With DFT (PBE), we obtain for NaCl-type ytterbium monosulfide a ΔH_f of -2.12 eV atom⁻¹. Experiment gives it a formation enthalpy of -97.9 kcal/mol (298 K).
With r2SCAN with HSE06 band edges, we obtain for substitutional N on the O site in Mg5ZnO6 [C2/m] (4i position, fractional coordinates 0.25, 0, 0.75) a number of unpaired electrons (q = +1) of 2, a number of unpaired electrons (q = 0) of 1 and a number of unpaired electrons (q = -1) of 0.00.
Calculations on Sc5Ge4 [C2/m] with r2SCAN meta-GGA yield a DOS(E_F) of 0.39 per eV per atom.
Calculations on Sc2TiIr3 [P4/mmm] with r2SCAN meta-GGA yield a plasma frequency of 4.44 eV, a r.m.s. Fermi speed of 5.37 ×10⁵ m/s, a ρ_0λ product of 14.2 ×10⁻¹⁶ Ω m², a lowest free-carrier plasma energy of 2.87 eV, an ω_p,max of 6.53 eV and a ρ × λ (best axis) of 6.73 ×10⁻¹⁶ Ω m².
With r2SCAN meta-GGA, we obtain for NiAs-type magnesium selenide a softest optical mode frequency at q = 0 (negative if unstable) of 125.5 cm^-1, a mean high-frequency relative permittivity of 5.817, an orientationally averaged refractive index in the long-wavelength limit of 2.412 and an extraordinary minus ordinary refractive index of -0.003. In the lab, MgSe (rock salt, Fm-3m) shows a refractive index of 2.44 (at 589 nm). In the lab, MgSe (rock-salt, Fm-3m) shows an electronic permittivity of 5.95.
With r2SCAN meta-GGA, we obtain for Y4InGaO [Cmcm] a Re(ε) at 633 nm of -1.8 and an ε_2 at 633 nm of 15.
With r2SCAN+rVV10, we obtain for Ge2As2Se5 [P-3m1] a theoretical band gap of the monolayer of 0.62 eV and a theoretical lowest single-layer direct bandgap of 0.65 eV.
With r2SCAN meta-GGA, we obtain for MnNi5As [P4/mmm] a Mn magnetic moment of 3.68 μB and an As magnetic moment of -0.03 μB.